Simulation summary

r²SCAN predicts that Ra2PaAmO6 (space group Fm-3m) has an energy above hull of 0.0 meV/atom, a cohesive energy of 6.23 eV/atom, a density of 9.33 g/cm³ and a formation energy with spin-orbit coupling of -3.397 eV/atom.

r2SCAN+rVV10 gives a (0001)-oriented K4Ti9Sb6Te6 surface (space group R-3m) a work function of 2.95 eV.

r²SCAN predicts that La2Mg15Zn2 (space group R-3m) has an electrons outside the atoms per formula unit of 13.28.

GGA-PBEsol predicts that Ti2RhPtIn2 (space group P-6m2) has a formation energy of -0.54 eV/atom.

rev-vdW-DF2 gives the (100) surface of Sr4Au2N (space group I4/mmm) (12.6 Å film) (remark: doubtful: it includes the strain energy of another functional's geometry) a surface energy of 0.55 J/m2.

HSE06 gives Cd vacancy in MgCd3O4 (space group Pmmm) (site 1c at 0 0 0.5) (remark: further charges may be stable) a transition level above valence band (+2/-2) of 0.10 eV and a transition level below conduction band (+2/-2) of 1.19 eV.

MACE-MPA-0 (machine-learned potential) predicts that CeBr3 (space group P63/m) has an elastic constant C44 of 22.99 GPa, a Poisson's ratio (Hill average) of 0.248, a longitudinal speed of sound in a polycrystal of 2.810 km/s, a transverse speed of sound in a polycrystal of 1.625 km/s and an elastic Debye temperature of 169.9 K.

r²SCAN predicts that LiMg2Ga (space group Fm-3m) has a states at the Fermi level per eV per atom of its element (Ga 4s) of 0.055 and a states at the Fermi level per eV per atom of its element (Ga 4p) of 0.37.

r2SCAN+U gives BaLa3Ni2O8 (space group Amm2) a hole mass (along b) of 0.28 m_e, a hole mass (along a) of 1.9 m_e and a hole mass (along c) of 3.0 m_e.

MACE-MPA-0 (machine-learned potential) gives Ti5TaAl2C4 (space group P-3m1) a lowest optical phonon at the zone centre (negative if imaginary) of 56.06 cm⁻¹.

r2SCAN+U predicts that AgMnIrCl6 (space group P-31c) has a formation energy of -0.98 eV/atom.

r²SCAN gives Co2In2Si3 (space group P6_3/mmc) a magnetic moment of 0.00 μB/atom.